Computed values

orthorhombic Bi4Cd3MgNa2Rb2 in Fmm2, #42 | PBEsol | unit cell volume: 1584 Å³ | number of formula units Z: 4
orthorhombic HfSiO4 in Cmmm, #65 | PBEsol | unit cell volume: 121.8 Å³ | number of atoms in the cell: 12
hexagonal NiY in P63/mmc, #194 | PBE | unit cell volume (4 atoms): 84.08 Å³
rhombohedral Ho2O3 in R-3c, #167 | optB86b-vdW | unit cell volume (hexagonal axes, Z = 6): 427.8 Å³
LiNbO3-type TiZnO3 | r2SCANh | unit cell volume (hexagonal axes): 305.1 Å³ | number of formula units Z: 6
rutile ZnF2 in P42/mnm | LDA | unit cell volume: 66.18 Å³ | number of formula units Z: 2
orthorhombic NiCuCoAl in Pmmm, #47 | MS-PBEl | unit cell volume: 45.44 Å³ | number of atoms in the cell: 4
wurtzite MgTe in P63mc, #186 | SevenNet-0 (machine-learned potential) | unit cell volume: 138.3 Å³ | number of formula units Z: 2
body-centered tetragonal In | PBEsol | unit cell volume: 51.08 Å³ | number of atoms in the cell: 2 | volume per atom: 25.54 Å³
AgMn2InTe4 in I-42m | PBE | unit cell volume (16 atoms): 519.0 Å³
rhombohedral ZrHfSe4 in R-3m, #166 | PBE | unit cell volume (hexagonal axes): 400.1 Å³ | number of formula units Z: 3
tetragonal Cd2ZnLa3 in P4/mmm, #123 | r2SCAN | unit cell volume (Z = 1): 173.7 Å³
ErPdGe in P-62m | PBE | unit cell volume (Z = 3): 172.2 Å³
α-TiO | CHGNet 0.3.0 (machine-learned potential) | unit cell volume: 220.3 Å³ | number of atoms in the cell: 20
Ni2Pd2Au3In2 in Cm | HSEsol | unit cell volume (Z = 2): 277.2 Å³ | volume per atom: 15.40 Å³
tetragonal RuTcTi2 in P4/mmm, #123 | r2SCAN | unit cell volume (Z = 4): 233.4 Å³
hexagonal GaAu2Co2Sb in P-6m2, #187 | PBEsol | unit cell volume: 90.26 Å³ | number of formula units Z: 1
tetragonal MgNaSb in P4/nmm, #129 | r2SCAN | unit cell volume (6 atoms): 164.6 Å³
Cu2ZnSnS4 in I-42m | PBE | unit cell volume: 327.2 Å³ | number of formula units Z: 2
orthorhombic BaAsCl in Pnma, #62 | PBE | unit cell volume (12 atoms): 350.0 Å³
tetragonal Au2Hf in I4/mmm, #139 | r2SCAN | unit cell volume (6 atoms): 110.1 Å³
trigonal Zr3TiSSe7 in P3m1, #156 | HSE06+D3 | unit cell volume: 296.4 Å³ | number of atoms in the cell: 12
monoclinic AlCa2F8 in C2/m, #12 | SevenNet-0 (machine-learned potential) | unit cell volume: 290.6 Å³ | number of formula units Z: 2
tetragonal Al4Ga3ZnSr2 in P-4m2, #115 | vdW-DF-C09 | unit cell volume: 207.9 Å³ | number of formula units Z: 1